First-principles data

Hg3Tl2Te4 (space group #15) was studied in r2SCAN+rVV10, where its unit-cell volume equals 1159 Å³, its number of formula units Z equals 4 and its volume per atom equals 32.19 Å³.

Mn3Fe2 (space group #139) was studied in PET-OMat-S (machine-learned potential) (remark: not the ground state), where its unit-cell volume (Z = 2) equals 111.1 Å³.

Within PET-OMAD-S+D3(BJ) (machine-learned potential), CdLi2GeSe2Te2 (space group #42) is found to have a unit-cell volume of 819.3 Å³ and a number of atoms in the cell of 32.

Within PBEsol, FePd (space group #221) (remark: not the ground state) is found to have a unit-cell volume (2 atoms) of 27.16 Å³.

Within r2SCAN+rVV10, BeN3Cl (space group #12) is found to have a unit-cell volume (Z = 4) of 311.0 Å³.

AlGa4PAs4 (space group #160) was studied in PBEsol, where its unit-cell volume (hexagonal axes) equals 665.3 Å³ and its number of atoms in the cell equals 30.

MoTiN2 (space group #187) was studied in PET-OMAD-S (machine-learned potential), where its unit-cell volume equals 37.96 Å³ and its number of atoms in the cell equals 4.

Zr(CO3)2 (space group C2/c) was studied in r2SCAN+rVV10, where its unit-cell volume equals 511.2 Å³ and its number of formula units Z equals 4.

Cr2Fe3Si3O12 (space group #230) was studied in r2SCAN+U, where its unit-cell volume equals 1598 Å³, its number of formula units Z equals 8 and its volume per atom equals 9.990 Å³.

MgNaSb (space group #62) was studied in r2SCAN+rVV10, where its unit-cell volume (12 atoms) equals 311.5 Å³ and its volume per atom equals 25.96 Å³.

Ge2BiSb3Se8 (space group #21) was studied in PET-MAD-S 1.6 (machine-learned potential), where its unit-cell volume (Z = 2) equals 749.3 Å³.

Within PET-OMat-S (machine-learned potential), Pb2MgSSe2 (space group #44) is found to have a unit-cell volume of 312.0 Å³, a number of formula units Z of 2 and a volume per atom of 26.00 Å³.

Co2Y2Te (space group #187) was studied in MACE-MPA-0 (machine-learned potential), where its unit-cell volume equals 112.0 Å³ and its number of atoms in the cell equals 5.

DyHBr2 (space group P63/mmc) was studied in HSE06+D3(BJ), where its unit-cell volume equals 167.3 Å³, its number of formula units Z equals 2 and its volume per atom equals 20.91 Å³.

Within LAK, rock-salt ZrC (space group #225) is found to have a unit-cell volume (Z = 4) of 106.9 Å³.

Within PET-OMat-S (machine-learned potential), Cr2P (space group #141) is found to have a unit-cell volume of 151.0 Å³ and a number of atoms in the cell of 12.

PbB2SnO6 (space group #148) was studied in r2SCAN+rVV10, where its unit-cell volume (hexagonal axes) equals 359.4 Å³ and its number of atoms in the cell equals 30.

InNi8Pb7I8O48 (space group #1) was studied in r2SCAN, where its unit-cell volume equals 954.7 Å³, its number of formula units Z equals 1 and its volume per atom equals 13.26 Å³.

P2Te3 (space group Cm) was studied in r2SCAN+rVV10, where its unit-cell volume (Z = 2) equals 285.5 Å³.

CaPb2UO6 (space group P21/c) was studied in r2SCAN, where its unit-cell volume (20 atoms) equals 314.6 Å³ and its volume per atom equals 15.73 Å³.

Within PBEsol, chalcopyrite CuGaTe2 (space group I-42d) is found to have a unit-cell volume of 429.1 Å³ and a number of formula units Z of 4.

Within r2SCAN+rVV10, K2AcPuS4 (space group P2/m) is found to have a unit-cell volume (8 atoms) of 230.4 Å³.

Hf2ScCaN4 (space group #74) was studied in r2SCAN, where its unit-cell volume (Z = 4) equals 388.8 Å³.

Al3Sc2Y3 (space group #71) was studied in r2SCAN, where its unit-cell volume equals 381.9 Å³ and its number of formula units Z equals 2.

Within PBE+U, NiFePO4F (space group #15) is found to have a unit-cell volume (Z = 4) of 381.8 Å³ and a volume per atom of 11.93 Å³.

Within PBEsol, ZrCo2Si2 (space group #139) is found to have a unit-cell volume of 131.5 Å³ and a number of formula units Z of 2.

Within PBEsol, Co3Ti3GeSi2 (space group #189) is found to have a unit-cell volume of 115.5 Å³, a number of atoms in the cell of 9 and a volume per atom of 12.83 Å³.

Within SCAN, anatase HfO2 (space group I41/amd) is found to have a unit-cell volume of 164.1 Å³, a number of formula units Z of 4 and a volume per atom of 13.68 Å³.

Within r2SCAN, SrNiSi (space group P4/nmm) is found to have a unit-cell volume (6 atoms) of 141.2 Å³.

Within OFR2, SnLu4GeTe2 (space group #82) is found to have a unit-cell volume of 583.5 Å³, a number of atoms in the cell of 16 and a volume per atom of 36.47 Å³.

V6Cu2CO (space group P4/mmm) was studied in MACE-MPA-0 (machine-learned potential), where its unit-cell volume (10 atoms) equals 131.4 Å³.

Within LDA, rhombohedral Sb (space group R-3m) is found to have a unit-cell volume (hexagonal axes) of 173.8 Å³, a number of atoms in the cell of 6 and a volume per atom of 28.97 Å³.